First-principles data

Within HSE06, B3 La2 Na3 O9 in Amm2 is found to have an electronic permittivity of 2.89, a refractive index of 1.70, a birefringence of 0.023, a reflectance below the gap of 0.067 and an electronic polarisability of 19.6 Å³ per formula unit.
Within r2SCAN+U, Mg1 Mn1 O6 Te1 in P312 (T = 600 K) is found to have a lattice thermal conductivity of 6.0 W/(m K), an isotopically pure lattice thermal conductivity of 6.1 W/(m K), a lattice thermal conductivity in 100 nm grains of 4.7 W/(m K), a lattice thermal diffusivity of 1.7 mm²/s, an isochoric heat capacity of 3.48 MJ/(m³ K) and a heat capacity weighted anharmonic linewidth percent of frequency of 2.3.
Cs3NaNp2Se6 in C2/m was studied in r2SCAN+rVV10 shifted to the HSE06 gap, where its refractive index at long wavelengths equals 2.25, its electronic permittivity equals 5.07, its refractive index at 589 nm equals 2.44, its birefringence at long wavelengths equals 0.110, its birefringence at 589 nm equals 0.208 and its onset of direct absorption at 1 per μm equals 2.41 eV.
N incorporated on the O sublattice in pectolite (NaCa2Si3O8(OH)) (2i site at (0.23, 0.59, 0.6)) was studied in r2SCAN with HSE06 band edges, where its unpaired electrons (charge +1) equals 0.00, its unpaired electrons (charge 0) equals 1 and its unpaired electrons (charge -1) equals 0.00.
Within PBEsol, I6 In1 K2 Tl1 in R3 is found to have a lowest optical phonon at the zone centre (negative if imaginary) of 27.03 cm⁻¹, a mean electronic relative permittivity of 4.907 and a long-wavelength refractive index (mean over directions) of 2.215.
K2RaF4 in I41/amd was studied in r2SCAN, where its hole mass (in the ab plane) equals 1.6 m_e.
C2 Y3 in R-3c was studied in r2SCAN, where its site moments (Y) equals 0.05 μB and its site moments (C) equals 0.04 μB.
Within r2SCAN, As2 Sb3 Sc6 Se1 in C2/m is found to have an electrons per atom (filled shells, As 4s) of 1.6, a band centre from the Fermi level (filled shells, As 4s) of -11.32 eV, an electrons per atom (filled shells, As 4p) of 4.1, a band centre from the Fermi level (filled shells, As 4p) of -3.18 eV, an electrons per atom (filled shells, Se 4p) of 4.8 and a band centre from the Fermi level (filled shells, Se 4p) of -4.77 eV.
Cu2 Ge1 Si1 Sr2 in P-6m2 was studied in SevenNet-0 (machine-learned potential), where its lowest optical phonon at the zone centre (negative if imaginary) equals 61.13 cm⁻¹.
Co1 Ge1 Mn1 Ni1 in F-43m was studied in r2SCAN, where its shear modulus equals 84.4 GPa, its Young's modulus equals 218 GPa, its Poisson ratio equals 0.29, its density equals 8.43 g/cm³, its hydrostatic bulk modulus equals 176 GPa and its universal anisotropy index equals 0.92.
Ac1 La1 O4 in Cm was studied in r2SCAN, where its energy above hull equals 8 meV/atom, its cohesive energy equals 6.24 eV/atom, its density equals 7.27 g/cm³ and its formation energy with spin-orbit coupling equals -3.104 eV/atom.
Within HSE06, O6 Pd1 Te1 Y1 in P-31c is found to have an electronic permittivity of 4.50, a refractive index of 2.12, a birefringence of 0.313, a reflectance below the gap of 0.129 and an electronic polarisability of 14.8 Å³ per formula unit.
ZnO(10-10) with a PtGe overlayer was studied in r2SCAN, where its interface energy equals 1.16 J/m².
C9H5N3 in P21/c was studied in r2SCAN+rVV10, where its electrons per atom (filled shells, C 2p) equals 2.6, its band centre from the valence band top (filled shells, C 2p) equals -4.68 eV, its electrons per atom (filled shells, H 1s) equals 0.7, its band centre from the valence band top (filled shells, H 1s) equals -5.38 eV, its electrons per atom (filled shells, N 2p) equals 3.5 and its band centre from the valence band top (filled shells, N 2p) equals -3.48 eV.
Within PBEsol, BaSrZr2O6 in I-42m (remark: doubtful) is found to have a hole mass (harmonic mean over directions) of 2.894 m_e.
Within r2SCAN, the Mn2 Pd9 Sc1(1 0 3) surface in P4/mmm is found to have a surface energy of 1.76 J/m².
A random solid solution of Al0.25V1.75O3 in C2/c was studied in r2SCAN+U, where its mean sizes of spin moments in atomic spheres (V) equals 1.46 μB.
Within r2SCAN, In1 La3 Zn1 in Cmcm is found to have an elastic constant (C44) of 31.7 GPa, an elastic constant (C55) of 15.2 GPa and an elastic constant (C66) of 31.4 GPa.
Within r2SCAN, C1 Rh3 Sr1 in Pm-3m is found to have a states at the Fermi level of 0.63 per eV per atom.
Ir1 Mg1 Sn4 in I4/mcm was studied in r2SCAN, where its unscreened plasma energy of free electrons equals 3.98 eV, its least unscreened plasma energy over polarisations equals 2.83 eV, its lowest plasmon equals 14.56 eV, its sunlight absorbed by an opaque piece equals 39 %, its daylight through a 10 nm film equals 18 % and its width of hyperbolic range equals 0.00 eV.
The (100) surface of LiYW2O8 in P2/c (ending in half a plane of Li over O) was studied in r2SCAN, where its tensile surface stress averaged over directions equals 1.2 N/m.
Be1 Fe1 Si1 in I4mm was studied in r2SCAN, where its volume equals 9.5 Å³ per atom.
Within r2SCAN, Ir6 Mo1 Ti1 in P-6m2 is found to have an absorption of a small sphere in water (400 to 700 nm) of 5.8 μm²/μm³ and an absorption of a small sphere in water (700 to 1350 nm) of 2.9 μm²/μm³.
Within r2SCAN with HSE06 band edges, 6H-SiC(000-1) with a Zr5Ge3 overlayer (remark: this method failed its lab check) is found to have an electron barrier of 0.93 eV and a hole barrier of 1.98 eV.
Pt1 Rh1 Se4 in P2/m was studied in r2SCAN+rVV10, where its unscreened plasma energy of free electrons equals 4.00 eV, its least unscreened plasma energy over polarisations equals 3.22 eV, its lowest plasmon equals 5.61 eV, its sunlight absorbed by an opaque piece equals 48 %, its daylight through a 10 nm film equals 22 % and its width of hyperbolic range equals 0.00 eV.
Within r2SCAN, Ru2 Sc1 Ta1 in Pmma is found to have an interband ε2 (3 eV) of 21 and an interband ε2 (5 eV) of 16.
Cu1 Rh2 Sn4 in R-3m was studied in r2SCAN, where its formation energy equals -0.29 eV per atom.
Measurements on La2Zr2O7 (Fd-3m) find a static permittivity of 25 (ceramic). Within HSEsol, pyrochlore lanthanum zirconate is found to have a static dielectric constant of 27.0.
A Zr interstitial in zirconium tetrafluoride (ZrF4) in P21/c was studied in DD-RSH-CAM, where its transition level above valence band (+4/+3) equals 8.27 eV, its transition level below conduction band (+4/+3) equals 2.92 eV, its transition level above valence band (+3/+2) equals 8.30 eV and its transition level below conduction band (+3/+2) equals 2.88 eV.
Within r2SCAN, Mg6GeO8 in Fm-3m (-4.5% biaxial strain in the (001) plane) is found to have a density of 4.163 g/cm³, a mean distance to the nearest neighbour of 1.949 Å, a shortest distance from O to its first shell of neighbours of 1.876 Å, a longest distance from O to its first shell of neighbours of 2.166 Å and a strain normal to the (001) plane of 3.320 %.
Bi1 Pd4 Pt2 in C2/m was studied in r2SCAN, where its unscreened plasma energy of free electrons equals 3.81 eV, its least unscreened plasma energy over polarisations equals 3.48 eV, its plasmonic quality −ε1/ε2 at 633 nm equals 0.49, its sunlight absorbed by an opaque piece equals 31 %, its daylight through a 10 nm film equals 21 % and its width of hyperbolic range equals 0.00 eV.
Al1 In1 Mg5 in P4/mmm was studied in r2SCAN, where its field gradient Vzz (In) equals 6.65 ×10²¹ V/m², its field gradient's asymmetry (In) equals 0.00, its quadrupole coupling size (In) equals 124 MHz, its highest NQR line (In) equals 20.7 MHz, its field gradient Vzz (Al) equals 1.66 ×10²¹ V/m² and its field gradient's asymmetry (Al) equals 0.00.